DFT results

TiO (P-6m2), (11-20) slab, 5.6 Å slab by PBEsol+U (remark: doubtful: it includes the strain energy of another functional's geometry) → γ_surf 2.33 J/m2